Ag7In (Fmmm); r2SCAN; unit-cell volume: 569.5 Å³; number of formula units Z: 4; volume per atom: 17.80 Å³
Ni3Cu4Zn (C2/m); r2SCAN; volume of the unit cell (Z = 2): 179.2 Å³
NbRu5 (P-62m); r2SCAN; volume of the conventional unit cell: 85.16 Å³; number of formula units Z: 1
Pb3ZrTi2O9 (Cmmm); r2SCAN; cell volume (30 atoms): 389.4 Å³
SrRu2C2 (Fddd); r2SCAN; unit cell volume (Z = 8): 562.0 Å³
HfMoSi (Pnma); CHGNet 0.3.0 (machine-learned potential); volume of the unit cell: 201.2 Å³; number of formula units Z: 4
gold (I4/mmm); LDA (remark: doubtful: it relaxed to a cell whose proportions differ from the given one's by over 8%); conventional cell volume: 33.67 Å³; number of atoms in the cell: 2; volume per atom: 16.83 Å³
Hf2Rh3Al9 (C2/c); r2SCAN; unit cell volume: 869.1 Å³; number of formula units Z: 4
Pt2CuAl (P4/mmm); r2SCAN; unit-cell volume (Z = 1): 55.06 Å³
Zn2SiAs3 (Cm); MACE-MPA-0 (machine-learned potential); cell volume (Z = 2): 273.0 Å³
Ba2SnGeO6 (Pnma); r2SCAN; unit cell volume (40 atoms): 644.0 Å³
Ta2Nb4MoW5 (Cm); r2SCAN; volume of the unit cell (24 atoms): 402.4 Å³; volume per atom: 16.77 Å³
PtBr2F2 (P21/c); rev-vdW-DF2; unit cell volume (20 atoms): 402.6 Å³; volume per atom: 20.13 Å³
La3NbO7 (Cmcm); PBEsol; unit-cell volume (44 atoms): 643.4 Å³
Cd4MgS4Te (I-4m2); PBEsol; volume of the conventional unit cell: 518.5 Å³; number of formula units Z: 2; volume per atom: 25.93 Å³
MnFe2Ni3 (P2/m); MEAM (force field); unit cell volume: 69.40 Å³; number of atoms in the cell: 6
2H-WSSe; LDA; volume of the unit cell: 109.9 Å³; number of formula units Z: 2
Hf4FeNi (P4/mmm); PET-OMat-S (machine-learned potential); unit cell volume: 106.5 Å³; number of atoms in the cell: 6; volume per atom: 17.75 Å³
Ga3PSb2 (I-4m2); r2SCAN; cell volume: 309.2 Å³; number of atoms in the cell: 12
Ba2TaNbO6 (Fm-3m); PET-OMAD-S (machine-learned potential); volume of the conventional unit cell: 542.8 Å³; number of formula units Z: 4
Co3SCl4 (I212121); r²SCAN+U; volume of the unit cell: 915.5 Å³; number of atoms in the cell: 32; volume per atom: 28.61 Å³
Ti4CoNi (Cmmm); EAM (force field); conventional cell volume (12 atoms): 184.5 Å³
Cs2TaF4 (Fmmm); LDA; volume of the unit cell (Z = 4): 510.8 Å³; volume per atom: 18.24 Å³
La7YTi8Sb8O48 (P312); r²SCANh; unit-cell volume (Z = 1): 961.9 Å³; volume per atom: 13.36 Å³